Simulation summary

* B2 MgAg (space group Pm-3m): r2SCAN states at the Fermi level 0.27 per eV per atom
* rhombohedral PaRb₄Sc₃Se₈ (space group #166): r²SCAN+rVV10 states at the Fermi level 0.58 per eV per atom
* tetragonal AgPd₆V (space group #123): r2SCAN states at the Fermi level 0.94 per eV per atom
* CrPd15Sb4 (space group P4/mmm): r2SCAN states at the Fermi level 0.41 per eV per atom
* tetragonal Fe₂IrNi (space group #139): r2SCAN states at the Fermi level 0.60 per eV per atom
* La3Bi (space group Pm-3m): r²SCAN+rVV10 states at the Fermi level 1.22 per eV per atom
* Y4GeSb2Se (space group P2/m): r²SCAN+rVV10 states at the Fermi level 0.13 per eV per atom
* Ba3Ca2Ag4 (space group C2/m): r2SCAN states at the Fermi level 0.71 per eV per atom
* FeRhPt2 (space group P4/mmm): r2SCAN states at the Fermi level 0.63 per eV per atom
* rhombohedral AuCoLa₆Ru₂ (space group #146): r2SCAN states at the Fermi level 0.55 per eV per atom
* rhombohedral CaNi₉Y₂ (space group #166): r2SCAN states at the Fermi level 0.69 per eV per atom
* orthorhombic AuRu₂Sc₈ (space group #44): r2SCAN states at the Fermi level 0.71 per eV per atom
* monoclinic Ba₄PdRh (space group #14): r2SCAN states at the Fermi level 0.74 per eV per atom
* La3Pd4Al2 (space group C2/m): r2SCAN states at the Fermi level 0.64 per eV per atom
* EuMnOsP2 (space group I-4m2): r2SCAN states at the Fermi level 0.53 per eV per atom
* orthorhombic AlNiZr (space group #62): r2SCAN states at the Fermi level 0.66 per eV per atom